Computed values

Task: estimate the PBEsol+DMFT result for Fe3W (Pm-3m).
Answer: electronic heat capacity coefficient γ 23.976 mJ/(mol K²)

Q: What does r2SCAN+rVV10 give for In2ZrNb2S6 (R32, rhombohedral)?
A: The energy above hull is 84 meV/atom, the cohesive energy is 5.11 eV/atom, the states at Fermi level is 0.44 per eV per atom, the unenhanced Sommerfeld coefficient is 11.3 mJ/(mol K²) and the density is 4.71 g/cm³.